1. CuSO$_4$ (#82): DFT (PBEsol) (remark: doubtful: the cells may be in different spin or electronic states, so their differences needn't come from the stated change; another spin order may be lower) total spin moment 1.00 μB/formula unit
2. NiPtF6 (R-3): DFT (r2SCAN) magnetic moment 2.0 μB/formula unit
3. Ti$_6$AlGeN$_2$ (#225): DFT (r2SCAN) (remark: the magnetic order is undecided) magnetic moment per formula unit 0.00 μB
4. MnPtS$_4$ (#12): BEEF-vdW (remark: other calculations of this phase find no net moment) magnetic moment 3.0 μB/formula unit
5. Zr$_2$Nb$_6$C$_7$ (#212): DFT (r2SCAN) net moment 0.00 μB/formula unit
6. SrCaYBiO$_6$ (#2): DFT (r2SCAN) magnetic moment 0.00 μB/formula unit
7. TaSiSb (#129): rev-vdW-DF2 magnetic moment 0.00 μB per formula unit
8. Ba$_2$CaPdO$_6$ (#225): DFT (r2SCAN) magnetic moment per formula unit 2.0 μB
9. ScNi$_2$B$_2$C (#139): DFT (r2SCAN) net magnetic moment 0.00 μB/formula unit
10. PbBi2Zn2Ge4O14 (C2): DFT (r2SCAN) magnetic moment per formula unit 0.00 μB
11. HfFe$_4$Zr (#216): DFT (r2SCAN) total magnetic moment 7.27 μB/formula unit
12. CrTlF$_6$ (#148): hybrid DFT (HSE06) (remark: another spin order may be lower) net magnetic moment 1.00 μB/formula unit
13. Ba$_2$ScFeO$_6$ (#225): r²SCAN+SOC (remark: not the ground state) total spin moment 3.00 μB per formula unit
14. BaTl$_2$Sb (#123): r²SCAN+rVV10 magnetic moment 0.00 μB per formula unit
15. Ag$_2$Al (#62): DFT (r2SCAN) total magnetic moment 0.00 μB/formula unit
16. PbMnO(BO$_3$) (#62): DFT (r2SCAN) total magnetic moment 4.00 μB per formula unit